Simulation summary

Pd3AgBi in P21/m | DFT-r2SCAN | volume-normalised absorption cross-section of a small spherical particle in water over 400–700 nm 19 μm²/μm³ | volume-normalised absorption cross-section of a small spherical particle in water over 700–1350 nm 4.8 μm²/μm³
RbNa(NH2)2 in Pnma | r2SCAN+rVV10 | highest phonon frequency ω_max 3413 cm⁻¹ | phonon band center 904 cm⁻¹ | Debye temperature from the mean phonon frequency 1734 K | widest gap in the phonon density of states 1715 cm⁻¹ | zero-point energy 168.1 meV/atom | constant-volume specific heat capacity at 298 K 0.886 J/g·K
monoclinic bismuth(III) oxide, at 5 GPa | DFT-HSE06 | calculated bandgap 3.13 eV [experimental value: Bi2O3 (P21/c) at ambient pressure: band gap 2.8 eV (approximate)]
CsTl2ScCl6 in R-3 | DFT-HSE06 | calculated bandgap 4.96 eV
YAsSe in Pnma | DFT-r2SCAN | pressure shift rate of the highest-frequency vibrational mode 1.5 cm-1/GPa | Grüneisen parameter of the highest-frequency mode 0.57 | min. Grüneisen γ (modes ≥ 50 cm-1) -0.2 | bulk modulus (K) 78 GPa
Nb2O3F3 in R-3m | DFT-r2SCAN | imaginary dielectric function ε_2 (interband only) at 0.5 eV 0.13 | imaginary dielectric function ε_2 (interband only) at 0.75 eV 0.04 | imaginary dielectric function ε_2 (interband only) at 1 eV 0.02 | imaginary dielectric function ε_2 (interband only) at 1.25 eV 0.01 | imaginary dielectric function ε_2 (interband only) at 1.5 eV 0.01 | imaginary dielectric function ε_2 (interband only) at 2 eV 0.01
TiTaCSe2 in P3m1 | PBEsol+DMFT | largest screened d-shell local moment in the paramagnetic phase 0.070 μ_B | largest unscreened (instantaneous) d-shell local moment 1.525 μ_B | effective mass enhancement 1.035
Cs2ZnMnF6 in Fm-3m | r2SCAN+SOC | anisotropy constant K -0.030 MJ/m³ | anisotropy energy E_ani -0.030 meV per magnetic atom
Gd2BiO2 in I4/mmm, Bi 4f7/2 level | DFT-HSE06 | binding energy E_B (E_F = 0) 154.85 eV
Ho3CuGeS7 in P63 | DFT-r2SCAN | volume per atom 20.2 Å³/atom
Ba3BiSc2O9 in P-3m1 | DFT-r2SCAN | EFG V_zz (Bi) -0.69 ×10²¹ V/m² | (V_xx − V_yy)/V_zz at the Bi site 0.00 | Bi quadrupolar coupling magnitude 7.05 MHz | position of the highest-frequency peak in the bismuth NQR spectrum 1.18 MHz | EFG V_zz (Sc) -0.08 ×10²¹ V/m² | (V_xx − V_yy)/V_zz at the Sc site 0.00
ordered CdS0.2Te0.8 in R3m, +0.8% uniaxial strain parallel to [1-100] | DFT-HSE06 | average strain perpendicular to the loading direction -0.260 %